Calculated properties

[r2SCAN+rVV10] Ca5Zn2Bi5 (space group C2/m): unit cell volume (24 atoms) = 695.0 Å³
[HSE12s] tetragonal MnAgTl₂Te₄ (space group I4̄2m): unit cell volume (Z = 2) = 584.7 Å³
[HSE] rhombohedral KClF₂ (space group R3̄m): unit cell volume (hexagonal axes) = 282.6 Å³, number of formula units Z = 3, volume per atom = 23.55 Å³
[GFN1-xTB (tight binding)] Ge5SiC2 (space group R3m): unit cell volume (hexagonal axes) = 436.1 Å³, number of formula units Z = 3
[r²SCAN] δ-tungsten mononitride: unit cell volume = 20.37 Å³, number of formula units Z = 1, volume per atom = 10.18 Å³
[r2SCAN+SOC] monoclinic ordered Cs₂Rb₂Zn₀.₅Hg₀.₅Bi₂ (space group C2/m): unit cell volume = 1515 Å³, number of atoms in the cell = 28
[GFN1-xTB (tight binding)] trigonal Ga₂Al₄NAs₅ (space group P3m1): unit cell volume = 247.4 Å³, number of formula units Z = 1, volume per atom = 20.62 Å³
[PET-OMat-S (machine-learned potential)] tetragonal Sr₂CoAuN (space group P4/mmm): unit cell volume (5 atoms) = 105.4 Å³, volume per atom = 21.08 Å³
[r2SCAN+U+rVV10] monoclinic CuS₄O₁₃ (space group P2₁/c): unit cell volume (72 atoms) = 938.2 Å³
[HSE] hexagonal Ti₂InP (space group P6₃/mmc): unit cell volume (Z = 2) = 142.6 Å³
[GGA-PBEsol] monoclinic La₂Ni₂Au₃ (space group C2/m): unit cell volume (Z = 2) = 270.5 Å³
[r²SCAN] Y2O2(O2) (space group P21/c): unit cell volume (12 atoms) = 155.4 Å³
[RPBE] orthorhombic Tb₄GaSbS₉ (space group Aea2): unit cell volume = 2807 Å³, number of formula units Z = 8
[TM] cubic Ta₃VC₄ (space group Pm3̄m): unit cell volume (Z = 1) = 84.84 Å³
[PET-MAD-S 1.6+D3(BJ) (machine-learned potential)] W4Se5Te3 (space group Cm): unit cell volume = 542.5 Å³, number of formula units Z = 2, volume per atom = 22.60 Å³
[MACE-MPA-0 (machine-learned potential)] monoclinic Ba₄C₄BrCl (space group C2): unit cell volume = 544.1 Å³, number of formula units Z = 2
[HSE] rhombohedral SrMg₂Au₂Al₂ (space group R3̄m): unit cell volume (hexagonal axes, 21 atoms) = 473.7 Å³, volume per atom = 22.56 Å³
[r2SCAN+rVV10] rhombohedral Sc₂InGaN₄ (space group R3m): unit cell volume (hexagonal axes) = 266.7 Å³, number of formula units Z = 3
[PET-OMat-S (machine-learned potential)] PdSe2 (space group Pa-3): unit cell volume = 247.8 Å³, number of atoms in the cell = 12, volume per atom = 20.65 Å³
[PBE+D3(BJ)] α-sodium disulfide (space group P6̄2m): unit cell volume (12 atoms) = 259.0 Å³
[r²SCAN] tetragonal HoAgTe₂ (space group P4̄2₁m): unit cell volume = 238.8 Å³, number of formula units Z = 2, volume per atom = 29.85 Å³
[CHGNet 0.3.0 (machine-learned potential)] trigonal zinc silicon nitride (space group P3m1): unit cell volume = 43.17 Å³, number of formula units Z = 1, volume per atom = 10.79 Å³
[BLYP] orthorhombic La₂PtAuZn₄ (space group Amm2): unit cell volume (Z = 2) = 354.7 Å³
[rev-vdW-DF2] Sn4S4Te3Se (space group Pm): unit cell volume = 323.6 Å³, number of atoms in the cell = 12